| compound | space group | method | remark | result |
|---|---|---|---|---|
| Rb2UBr4Cl2 | C2/m | r2SCAN+U | - | total spin moment 2.00 μB per formula unit |
| Rh8Pd | I4/mmm | r2SCAN meta-GGA | - | total spin moment 0.00 μB per formula unit |
| Mo-Co compound Mo5Co | Cmmm | DFT (PBEsol) | another spin order may be lower | total magnetic moment 1.79 μB/formula unit |
| beryllium gallium sulfide BeGa2S4 | I-42m | r2SCAN meta-GGA | - | total magnetic moment 0.00 μB/formula unit |
| AmP | Fm-3m | PBEsol+D4 | - | total magnetic moment 5.99 μB per formula unit |
| Fe-Ir compound Fe13Ir3 | P4/mmm | r2SCAN meta-GGA | - | magnetic moment 38.72 μB per formula unit |
| TiO2 | P21/c | HSE06 hybrid DFT | - | magnetic moment 0.00 μB per formula unit |
| Cu2ZnSiTe4 | P-42c | r2SCAN meta-GGA | - | net moment per formula unit 0.00 μB |
| MgFeC2O6 | R-3 | HSE06 hybrid DFT | other calculations of this phase find no net moment | magnetic moment 4.0 μB/formula unit |
| barium indium uranium sulfide Ba2InUS6 | P2_1/c | r2SCAN+rVV10 | - | magnetic moment 0.00 μB per formula unit |
| Mg2Al2Te2S3 | P-3m1 | r2SCAN meta-GGA | - | total spin moment 0.00 μB/formula unit |
| zirconium copper arsenide Zr2Cu2As3 | R-3m | r2SCAN meta-GGA | - | magnetic moment 0.00 μB per formula unit |
| Lu-Co-Cu compound Lu5Co4Cu | P4/mmm | r2SCAN meta-GGA | another spin order may be lower | net magnetisation per formula unit 2.16 μ_B |
| Zr2Nb3Fe | R-3m | r2SCAN meta-GGA | - | total magnetic moment per formula unit 0.00 μB |
| YAlO3 | P63cm | r2SCAN meta-GGA | - | net magnetic moment 0.00 μB per formula unit |
| CaNiGeH | P4/nmm | r2SCAN meta-GGA | - | total magnetic moment 0.00 μB per formula unit |
| cesium lithium lead chloride CsLi4Pb2Cl13 | P-1 | r2SCAN+rVV10 | - | net magnetic moment 0.00 μB/formula unit |
| TaHS2 | P-62c | r2SCAN+rVV10 | - | magnetic moment 0.00 μB/formula unit |
| Fe-Zn-Ga compound Fe2ZnGa5 | P4_2/m | r2SCAN meta-GGA | - | net magnetic moment 0.00 μB per formula unit |
| Mg19SiN10Te2 | P6_3/mmc | r2SCAN meta-GGA | - | magnetic moment 0.00 μB per formula unit |
| cerium neptunium oxide Ce3NpO8 | R-3m | DFT (PBEsol) | the magnetic order is undecided | magnetic moment 3.0 μB/formula unit |
| lithium osmium hydride Li4OsH6 | R-3c | r2SCAN meta-GGA | - | magnetic moment 0.00 μB per formula unit |
| β-silicon carbide | - | r2SCAN+rVV10 | - | magnetic moment 0.00 μB/formula unit |
| YMn3Al2Ga2O12 | C2/m | r2SCAN+rVV10 | not the ground state | total magnetic moment 12.0 μB/formula unit |
| Fr3SbTe3 | P2_13 | r2SCAN+D4 | - | magnetic moment per formula unit 0.00 μB |
| BaNiO3 | Pm-3m | AM05+U | - | magnetic moment 0.00 μB/formula unit |
| tetragonal spinel CuRh2O4 | - | r2SCAN meta-GGA | - | total spin moment per formula unit 1.00 μB |
| SnGe3Te4 | R3m | r2SCAN+rVV10 | - | total magnetic moment 0.00 μB per formula unit |
| Ta-Mo-Fe compound Ta5Mo4Fe | R-3m | r2SCAN meta-GGA | - | magnetic moment 0.00 μB/formula unit |
| scandium vanadium carbide Sc10V10C19 | R-3m | r2SCAN meta-GGA | - | total magnetic moment 0.00 μB/formula unit |
| Ge2ON2 | Imm2 | r2SCAN+rVV10 | - | net magnetisation per formula unit 0.00 μ_B |
| NaAg(NO3)2 | R-3 | r2SCAN+rVV10 | - | magnetic moment 0.00 μB/formula unit |